We ran DFT-r2SCAN on Sr$_2$Rh$_3$Sn$_5$ in Ibam, orthorhombic and found that its hull distance is 19 meV atom⁻¹, its atomization energy per atom is 4.26 eV/atom, its D(E$_F$) is 0.59 per eV per atom, its γ$_{band}$ is 13.9 mJ/(mol K²), its volumetric mass density is 7.77 g/cm³ and its ΔH$_f$ (incl. SOC) is -0.639 eV/atom.
We ran DFT-r2SCAN on LaPd$_2$PtP in P4/nmm, tetragonal and found that its hull distance is 0.0 meV atom⁻¹, its atomization energy per atom is 5.31 eV/atom, its D(E$_F$) is 0.39 per eV per atom, its γ$_{band}$ is 4.55 mJ/(mol K²), its volumetric mass density is 10.35 g/cm³ and its ΔH$_f$ (incl. SOC) is -1.058 eV/atom.
We ran DFT-r2SCAN on Ta$_2$Ni$_3$Zn in P6$_3$/mmc, hexagonal and found that its hull distance is 68 meV atom⁻¹, its atomization energy per atom is 5.44 eV/atom, its D(E$_F$) is 0.77 per eV per atom, its γ$_{band}$ is 10.92 mJ/(mol K²), its volumetric mass density is 12.77 g/cm³ and its ΔH$_f$ (incl. SOC) is -0.216 eV/atom.
We ran DFT-r2SCAN on PtRh2Te2 in Ibam and found that its hull distance is 67 meV atom⁻¹, its atomization energy per atom is 4.48 eV/atom, its D(E$_F$) is 0.30 per eV per atom, its γ$_{band}$ is 3.50 mJ/(mol K²), its volumetric mass density is 11.58 g/cm³ and its ΔH$_f$ (incl. SOC) is -0.230 eV/atom.
When Ca$_2$IrZn$_2$ in C2/m, monoclinic is calculated with DFT-r2SCAN, the hull distance is 32 meV atom⁻¹, the atomization energy per atom is 3.25 eV/atom, the D(E$_F$) is 0.43 per eV per atom, the γ$_{band}$ is 5.05 mJ/(mol K²), the volumetric mass density is 5.98 g/cm³ and the ΔH$_f$ (incl. SOC) is -0.388 eV/atom.
We ran DFT-r2SCAN on La$_4$Pd$_{12}$In in Im$\bar{3}$m, cubic and found that its hull distance is 0.0 meV atom⁻¹, its atomization energy per atom is 4.79 eV/atom, its D(E$_F$) is 0.32 per eV per atom, its γ$_{band}$ is 12.8 mJ/(mol K²) and its volumetric mass density is 9.84 g/cm³.
We ran DFT-r2SCAN on Ca$_3$Zn$_3$Ga$_2$ in Cmcm, orthorhombic and found that its hull distance is 25 meV atom⁻¹, its atomization energy per atom is 2.46 eV/atom, its D(E$_F$) is 0.51 per eV per atom, its γ$_{band}$ is 9.60 mJ/(mol K²) and its volumetric mass density is 4.28 g/cm³.
We ran DFT-r2SCAN on MgPd$_5$Se in P4/mmm, tetragonal and found that its hull distance is 0.0 meV atom⁻¹, its atomization energy per atom is 3.97 eV/atom, its D(E$_F$) is 0.35 per eV per atom, its γ$_{band}$ is 5.67 mJ/(mol K²) and its volumetric mass density is 9.44 g/cm³.
When Zr2ZnSb3 in P-4m2 is calculated with DFT-r2SCAN, the hull distance is 5 meV atom⁻¹, the atomization energy per atom is 4.01 eV/atom, the D(E$_F$) is 0.47 per eV per atom, the γ$_{band}$ is 6.66 mJ/(mol K²), the volumetric mass density is 7.51 g/cm³ and the ΔH$_f$ (incl. SOC) is -0.596 eV/atom.
When Zr4AgAuN2 in Amm2 is calculated with DFT-r2SCAN, the hull distance is 17 meV atom⁻¹, the atomization energy per atom is 6.02 eV/atom, the D(E$_F$) is 0.29 per eV per atom, the γ$_{band}$ is 5.52 mJ/(mol K²), the volumetric mass density is 8.99 g/cm³ and the ΔH$_f$ (incl. SOC) is -1.202 eV/atom.
When ZrPd$_2$Zn$_3$ in P4mm, tetragonal is calculated with DFT-r2SCAN, the hull distance is 101 meV atom⁻¹, the atomization energy per atom is 3.50 eV/atom, the D(E$_F$) is 0.47 per eV per atom, the γ$_{band}$ is 6.66 mJ/(mol K²) and the volumetric mass density is 8.92 g/cm³.
We ran r2SCAN+rVV10 on HfVS$_4$ in C2/m, monoclinic and found that its hull distance is 86 meV atom⁻¹, its atomization energy per atom is 5.34 eV/atom, its D(E$_F$) is 0.26 per eV per atom, its γ$_{band}$ is 3.66 mJ/(mol K²), its volumetric mass density is 4.92 g/cm³ and its ΔH$_f$ (incl. SOC) is -1.355 eV/atom.
When MgAuAs in P6$_3$mc, hexagonal is calculated with DFT-r2SCAN, the hull distance is 46 meV atom⁻¹, the atomization energy per atom is 3.11 eV/atom, the D(E$_F$) is 0.06 per eV per atom, the γ$_{band}$ is 0.39 mJ/(mol K²), the volumetric mass density is 7.35 g/cm³ and the ΔH$_f$ (incl. SOC) is -0.446 eV/atom.
When Sc$_2$CoCuGa$_4$ in Amm2, orthorhombic is calculated with DFT-r2SCAN, the hull distance is 0.0 meV atom⁻¹, the atomization energy per atom is 4.03 eV/atom, the D(E$_F$) is 0.39 per eV per atom, the γ$_{band}$ is 7.36 mJ/(mol K²) and the volumetric mass density is 6.58 g/cm³.
We ran r2SCAN+rVV10 on CsPaPt$_2$Sb$_2$ in P$\bar{3}$m1, trigonal and found that its hull distance is 9 meV atom⁻¹, its atomization energy per atom is 5.08 eV/atom, its D(E$_F$) is 0.55 per eV per atom, its γ$_{band}$ is 7.80 mJ/(mol K²), its volumetric mass density is 9.63 g/cm³ and its ΔH$_f$ (incl. SOC) is -0.841 eV/atom.
We ran DFT-r2SCAN on Mg$_6$Bi$_2$N in Fm$\bar{3}$m, cubic and found that its hull distance is 82 meV atom⁻¹, its atomization energy per atom is 2.54 eV/atom, its D(E$_F$) is 0.26 per eV per atom, its γ$_{band}$ is 5.49 mJ/(mol K²), its volumetric mass density is 5.21 g/cm³ and its ΔH$_f$ (incl. SOC) is -0.339 eV/atom.
When La2MgPt3P4 in P-4m2 is calculated with DFT-r2SCAN, the hull distance is 123 meV atom⁻¹, the atomization energy per atom is 5.15 eV/atom, the D(E$_F$) is 0.29 per eV per atom, the γ$_{band}$ is 6.9 mJ/(mol K²), the volumetric mass density is 9.06 g/cm³ and the ΔH$_f$ (incl. SOC) is -1.125 eV/atom.
We ran DFT-r2SCAN on Na$_2$Cu$_2$F$_7$ in Imma, orthorhombic and found that its hull distance is 0.0 meV atom⁻¹, its atomization energy per atom is 3.72 eV/atom, its D(E$_F$) is 0.12 per eV per atom, its γ$_{band}$ is 3.2 mJ/(mol K²) and its volumetric mass density is 3.83 g/cm³.
When Sr$_3$Pa$_2$PuP$_6$ in C2/m, monoclinic is calculated with r2SCAN+rVV10, the hull distance is 17 meV atom⁻¹, the atomization energy per atom is 5.15 eV/atom, the D(E$_F$) is 0.56 per eV per atom, the γ$_{band}$ is 15.8 mJ/(mol K²), the volumetric mass density is 6.22 g/cm³ and the ΔH$_f$ (incl. SOC) is -1.455 eV/atom.
We ran DFT-r2SCAN on GeSi$_2$P$_4$ in P$\bar{4}$2m, tetragonal and found that its hull distance is 51 meV atom⁻¹, its atomization energy per atom is 3.91 eV/atom, its D(E$_F$) is 0.009 per eV per atom, its γ$_{band}$ is 0.14 mJ/(mol K²) and its volumetric mass density is 3.11 g/cm³.
When La3Pd12Al in P4/mmm is calculated with DFT-r2SCAN, the hull distance is 29 meV atom⁻¹, the atomization energy per atom is 4.79 eV/atom, the D(E$_F$) is 0.31 per eV per atom, the γ$_{band}$ is 11.7 mJ/(mol K²) and the volumetric mass density is 10.17 g/cm³.
When V$_2$NiRh$_9$ in P4/mmm, tetragonal is calculated with DFT-r2SCAN, the hull distance is 19 meV atom⁻¹, the atomization energy per atom is 5.52 eV/atom, the D(E$_F$) is 0.89 per eV per atom, the γ$_{band}$ is 25.3 mJ/(mol K²) and the volumetric mass density is 11.29 g/cm³.
When CoPtSi in F$\bar{4}$3m, cubic is calculated with DFT-r2SCAN, the hull distance is 52 meV atom⁻¹, the atomization energy per atom is 5.52 eV/atom, the D(E$_F$) is 0.39 per eV per atom, the γ$_{band}$ is 2.79 mJ/(mol K²), the volumetric mass density is 11.31 g/cm³ and the ΔH$_f$ (incl. SOC) is -0.479 eV/atom.
We ran DFT-r2SCAN on ZrAuGa in P6$_3$mc, hexagonal and found that its hull distance is 0.0 meV atom⁻¹, its atomization energy per atom is 4.67 eV/atom, its D(E$_F$) is 0.30 per eV per atom, its γ$_{band}$ is 2.13 mJ/(mol K²), its volumetric mass density is 10.66 g/cm³ and its ΔH$_f$ (incl. SOC) is -0.721 eV/atom.